Crystal & Space group & Case & experimental value & Functional & Remark & Result \\
\hline
CoGe2Ni2Ti & P4mm & same cell size and shape as TiPdNi2Ge2 & - & PBEsol+DMFT & - & coefficient of the T-linear term in the electronic heat capacity 38.076 mJ/(mol K²) \\
CoLaSi2 & Cmcm & - & - & PBEsol+DMFT & - & coefficient of the T-linear term in the electronic heat capacity 15.868 mJ/(mol K²) \\
CuHgInTe3 & Cm & - & - & r²SCAN+rVV10 & - & vibrational entropy at 50 K 63.0 J/(mol K); vibrational entropy at 100 K 132.0 J/(mol K); vibrational entropy at 200 K 223.8 J/(mol K); vibrational entropy at 298 K 281.4 J/(mol K); vibrational entropy at 600 K 384.6 J/(mol K); vibrational entropy at 1000 K 460.8 J/(mol K) \\
PtY2Zn & Amm2 & - & - & r2SCAN meta-GGA & - & ΔE_hull 14 meV per atom; atomization energy per atom 4.72 eV atom⁻¹; Fermi-level density of states 0.76 per eV per atom; band value of the electronic specific heat coefficient 7.12 mJ/(mol K²); mass per unit volume 8.02 g/cm3; E_form (SOC) -0.861 eV atom⁻¹ \\
AgSc5Se8 & F-43m & - & - & r²SCAN+rVV10 & - & isochoric heat capacity CV at T = 50 K 115 J/(mol K); isochoric heat capacity CV at T = 100 K 230 J/(mol K); isochoric heat capacity CV at T = 200 K 308 J/(mol K); isochoric heat capacity CV at T = 298 K 329 J/(mol K); isochoric heat capacity CV at T = 600 K 344 J/(mol K); isochoric heat capacity CV at T = 1000 K 347 J/(mol K) \\
InTe2Y3 & Immm & - & - & r²SCAN+rVV10 & - & ΔE_hull 20 meV per atom; atomization energy per atom 4.72 eV atom⁻¹; Fermi-level density of states 0.22 per eV per atom; band value of the electronic specific heat coefficient 3.12 mJ/(mol K²); mass per unit volume 6.02 g/cm3; E_form (SOC) -1.270 eV atom⁻¹ \\
α-tungsten silicide (WSi2) & - & - & heat capacity = 15.35 cal/(mol K) (293 K) & r²SCAN, quasi-harmonic to first order, at constant pressure, with the electrons' part, if any & - & r2SCAN-calculated heat capacity Cp at room temperature 64.5 J/(mol K) \\
HgNiO & Cmmm & - & - & r2SCAN meta-GGA & - & ΔE_hull 307 meV per atom; atomization energy per atom 3.12 eV atom⁻¹; Fermi-level density of states 0.37 per eV per atom; band value of the electronic specific heat coefficient 2.58 mJ/(mol K²); mass per unit volume 10.01 g/cm3; E_form (SOC) -0.480 eV atom⁻¹ \\
Au2GaY3 & P4/mmm & - & - & r2SCAN meta-GGA & - & ΔE_hull 61 meV per atom; atomization energy per atom 4.51 eV atom⁻¹; Fermi-level density of states 0.53 per eV per atom; band value of the electronic specific heat coefficient 7.50 mJ/(mol K²); mass per unit volume 8.80 g/cm3; E_form (SOC) -0.849 eV atom⁻¹ \\
NbIrTiAl & F-43m & - & - & PBEsol+DMFT & not the ground state & coefficient of the T-linear term in the electronic heat capacity 31.964 mJ/(mol K²) \\
4H-BaRuO3 & P63/mmc & - & - & PBEsol+DMFT & - & coefficient of the T-linear term in the electronic heat capacity 17.975 mJ/(mol K²) \\
glassy Se60Ge30Sb10 & - & - & - & r²SCAN+rVV10 & a learned potential made the glass & S_vib(300 K) 4.96 k_B per atom; zero-point energy (ZPE) 26.1 meV per atom \\
YSc2Ru & Cmcm & - & - & r2SCAN meta-GGA & - & ΔE_hull 58 meV per atom; atomization energy per atom 4.94 eV atom⁻¹; Fermi-level density of states 0.91 per eV per atom; band value of the electronic specific heat coefficient 8.64 mJ/(mol K²); mass per unit volume 5.03 g/cm3 \\
Ag5GaMgZn2 & Cmc21 & - & - & r2SCAN meta-GGA & - & ΔE_hull 59 meV per atom; atomization energy per atom 2.45 eV atom⁻¹; Fermi-level density of states 0.29 per eV per atom; band value of the electronic specific heat coefficient 6.21 mJ/(mol K²); mass per unit volume 8.33 g/cm3 \\
Ba2Hf6N9 & P-31m & - & - & r²SCAN, harmonic & - & upper-to-lower edge frequency ratio of the lowest phonon band gap (r2SCAN, 1 if no gap) 1.14; zero-point energy (ZPE) calculated with r2SCAN 60.4 meV per atom; phonon entropy at 298 K calculated with r2SCAN 384 J/(mol K) \\
Ag6SeTe2 & C2/m & - & - & r2SCAN meta-GGA & - & ΔE_hull 32 meV per atom; atomization energy per atom 2.78 eV atom⁻¹; Fermi-level density of states 0.008 per eV per atom; band value of the electronic specific heat coefficient 0.171 mJ/(mol K²); mass per unit volume 7.68 g/cm3; E_form (SOC) -0.075 eV atom⁻¹ \\
FeMnSn4 & I422 & - & - & r2SCAN meta-GGA & - & ΔE_hull 88 meV per atom; atomization energy per atom 3.42 eV atom⁻¹; Fermi-level density of states 0.46 per eV per atom; band value of the electronic specific heat coefficient 6.54 mJ/(mol K²); mass per unit volume 8.10 g/cm3; E_form (SOC) 0.074 eV atom⁻¹ \\
CGaV2 & P63/mmc & - & - & PBEsol+DMFT & - & coefficient of the T-linear term in the electronic heat capacity 6.536 mJ/(mol K²) \\
Ba2Pd2Zn3 & C2/m & - & - & r2SCAN meta-GGA & - & ΔE_hull 20 meV per atom; atomization energy per atom 2.87 eV atom⁻¹; Fermi-level density of states 0.46 per eV per atom; band value of the electronic specific heat coefficient 7.56 mJ/(mol K²); mass per unit volume 6.87 g/cm3 \\
MoS2Se2V & P3m1 & 2 GPa & - & PBEsol+DMFT & - & coefficient of the T-linear term in the electronic heat capacity 13.356 mJ/(mol K²) \\
Pd3Al & Pm-3m & - & - & PBEsol+DMFT & - & coefficient of the T-linear term in the electronic heat capacity 5.996 mJ/(mol K²) \\
FeRbSe2 & C2/c & - & - & r²SCAN+rVV10 & - & isochoric heat capacity CV at T = 50 K 46.0 J/(mol K); isochoric heat capacity CV at T = 100 K 72.4 J/(mol K); isochoric heat capacity CV at T = 200 K 90.0 J/(mol K); isochoric heat capacity CV at T = 298 K 95.2 J/(mol K); isochoric heat capacity CV at T = 600 K 98.4 J/(mol K); isochoric heat capacity CV at T = 1000 K 99.2 J/(mol K) \\
Mo2Se5TeV & Cm & - & - & PBEsol+DMFT & - & coefficient of the T-linear term in the electronic heat capacity 20.970 mJ/(mol K²) \\
Au2Rb5Te & I4/mcm & - & - & r2SCAN meta-GGA & - & ΔE_hull 16 meV per atom; atomization energy per atom 2.21 eV atom⁻¹; Fermi-level density of states 0.62 per eV per atom; band value of the electronic specific heat coefficient 11.76 mJ/(mol K²); mass per unit volume 4.62 g/cm3; E_form (SOC) -0.587 eV atom⁻¹ \\
Ag2In3Mg4 & P-1 & - & - & r2SCAN meta-GGA & - & ΔE_hull 53 meV per atom; atomization energy per atom 2.30 eV atom⁻¹; Fermi-level density of states 0.34 per eV per atom; band value of the electronic specific heat coefficient 7.29 mJ/(mol K²); mass per unit volume 5.82 g/cm3 \\
CaPdZn & Pnma & - & - & r2SCAN meta-GGA & - & ΔE_hull 0.0 meV per atom; atomization energy per atom 3.20 eV atom⁻¹; Fermi-level density of states 0.35 per eV per atom; band value of the electronic specific heat coefficient 2.46 mJ/(mol K²); mass per unit volume 5.88 g/cm3 \\
La4Ni2Au & Cc & - & - & r2SCAN meta-GGA & - & ΔE_hull 37 meV per atom; atomization energy per atom 4.45 eV atom⁻¹; Fermi-level density of states 0.86 per eV per atom; band value of the electronic specific heat coefficient 14.14 mJ/(mol K²); mass per unit volume 7.86 g/cm3; E_form (SOC) -0.397 eV atom⁻¹ \\
Ca2ZnAs2 & Cmc21 & element: Zn & - & a learned potential, harmonic, at constant volume, without any electrons' part, on a structure that the potential relaxed and DFT didn't & - & MLIP harmonic CV(298 K) 118.0 J/(mol K) \\
GaH2O4Tl & Cm & - & - & r²SCAN+rVV10, harmonic & - & upper-to-lower edge frequency ratio of the lowest phonon band gap (r2SCAN, 1 if no gap) 1.65; zero-point energy (ZPE) calculated with r2SCAN 118.4 meV per atom; phonon entropy at 298 K calculated with r2SCAN 133.6 J/(mol K) \\
InO6RhV & Pmmn & - & - & PET-OMat, harmonic, on a structure that the potential relaxed and DFT didn't & - & edge ratio ν_high/ν_low of the lowest-lying vibrational band gap predicted by an ML potential (1 for a gapless spectrum) 1.02; zero-point vibrational energy (ZPVE) from a machine-learning interatomic potential 70.7 meV per atom; vibrational entropy at 298 K from a machine-learning potential 169.2 J/(mol K) \\
BaFeO4Sr & Cmcm & - & - & r²SCAN+U & - & ΔE_hull 18 meV per atom; Fermi-level density of states 0.08 per eV per atom; band value of the electronic specific heat coefficient 1.33 mJ/(mol K²); mass per unit volume 5.78 g/cm3 \\
Nb2Si & I4/mcm & - & - & PBEsol+DMFT & - & coefficient of the T-linear term in the electronic heat capacity 4.872 mJ/(mol K²) \\